First-principles data

## hexagonal NdCuAl in P6̄2m, H interstitial
r2SCAN results
remark: 4f moments left out
single-atom hydrogen binding energy in the host: 0.67 eV
partial atomic volume of a single added H atom: 3.1 Å^3
change in total magnetic moment of the cell on adding one H atom: 0.00 Bohr magnetons